compound	space group	functional	result
LaMg8Zn4	I4/mmm	DFT-r2SCAN	EPC constant λ 0.25; Σλ_ν/λ for the three lowest phonon branches (ν = 1–3) 22 %; critical temperature for superconductivity 0.00 K; anisotropic Tc 0.00 K; phonon-enhanced Sommerfeld coefficient 11 mJ/(K² mol of formula units); electronic density of states N(EF) for both spin directions 0.28 per eV per atom
half-Heusler MgPtSb	-	DFT-r2SCAN	EPC constant λ 0.40; Σλ_ν/λ for the three lowest phonon branches (ν = 1–3) 52 %; critical temperature for superconductivity 0.21 K; anisotropic Tc 0.22 K; McMillan Tc 0.25 K; Tc (Allen-Dynes) 0.26 K
Mg2Ni3Ga	R-3m, no. 166	DFT-r2SCAN	EPC constant λ 0.15; Σλ_ν/λ for the three lowest phonon branches (ν = 1–3) 21 %; critical temperature for superconductivity 0.00 K; anisotropic Tc 0.00 K; phonon-enhanced Sommerfeld coefficient 5.9 mJ/(K² mol of formula units); electronic density of states N(EF) for both spin directions 0.36 per eV per atom
Cu6ZnGe	P-6m2, no. 187	DFT-r2SCAN	EPC constant λ 0.30; Σλ_ν/λ for the three lowest phonon branches (ν = 1–3) 27 %; critical temperature for superconductivity 0.00 K; anisotropic Tc 0.00 K; phonon-enhanced Sommerfeld coefficient 7.2 mJ/(K² mol of formula units); electronic density of states N(EF) for both spin directions 0.29 per eV per atom
CsRu2As2	I4/mmm, no. 139	DFT-r2SCAN	EPC constant λ 0.32; Σλ_ν/λ for the three lowest phonon branches (ν = 1–3) 29 %; critical temperature for superconductivity 0.00 K; anisotropic Tc 0.13 K; phonon-enhanced Sommerfeld coefficient 8.4 mJ/(K² mol of formula units); electronic density of states N(EF) for both spin directions 0.54 per eV per atom